Computed values

Ba2SnTe5 in Pnma, (011) surface, ending in 0.5 Te (out of 2 Te) over Ba, 1.5 Te (out of 2 Te) and Te by r2SCAN+rVV10 → outer atoms move out from slab middle (Te) -0.47 Å
MnSb₂O₆(0001) in No. 162, top layer a half layer of Mn, then 3 O by r2SCAN+U → outer atoms move out from slab middle (Mn) -0.75 Å
Ni2RhTe6 in P-31m, (0001) surface, ending in 3 Te over Ni2Rh by r2SCAN+rVV10 → outer atoms move out from slab middle (Te) 0.05 Å
Nb₄FeSi(001) in No. 124, top layer a half layer of FeSi, then 4 Nb by DFT (r2SCAN) → outer atoms move out from slab middle (Fe) 0.08 Å, outer atoms move out from slab middle (Si) -0.12 Å
SrZnSbF(102) in No. 129, top layer ZnF, then Sb by DFT (r2SCAN) → outer atoms move out from slab middle (Zn) -0.35 Å, outer atoms move out from slab middle (F) -0.15 Å
NiIr₂F₉(011̄2) in No. 150, top layer IrF₃, then F by DFT (r2SCAN) → outer atoms move out from slab middle (Ir) -0.61 Å
U2Co2Al in P4/mbm, (100) surface, ending in half a plane of Al over Co by DFT (r2SCAN) → outer atoms move out from slab middle (Al) -0.13 Å
SrPt₂(100) in No. 227, top layer a half layer of Sr, then 2 Pt by DFT (r2SCAN) → outer atoms move out from slab middle (Sr) -0.06 Å
Cs₃HgBr₅(001) in No. 62, top layer Br, then Cs by r2SCAN+rVV10 → outer atoms move out from slab middle (Br) -0.04 Å
PdGeSeS₂(100) in No. 12, top layer S, then S and Pd by r2SCAN+rVV10 → outer atoms move out from slab middle (S) 0.01 Å
ordered Hf₀.₇₅Zr₀.₂₅O₂(102) in No. 2, top layer 4 O, then 2 O by DFT (r2SCAN) → outer atoms move out from slab middle (O) -0.08 Å
Ba₈PtAu₂(001) in No. 12, top layer Au, then 4 Ba by DFT (r2SCAN) → outer atoms move out from slab middle (Au) -2.06 Å
Bi₂AlSe₂BrCl₄(010) in No. 2, top layer a half layer of Br, then Cl by r2SCAN+rVV10 → outer atoms move out from slab middle (Br) 0.07 Å
Mn₃Pd₅(110) in No. 65, top layer a half layer of MnPd, then Pd by DFT (r2SCAN) → outer atoms move out from slab middle (Pd) -0.12 Å, outer atoms move out from slab middle (Mn) -0.16 Å
Co2AlB2 in Cmmm, (110) surface, ending in Co over B by DFT (r2SCAN) → outer atoms move out from slab middle (Co) -0.20 Å
YPtZn(100) in No. 62, top layer Y, then Zn by DFT (r2SCAN) → outer atoms move out from slab middle (Y) -0.20 Å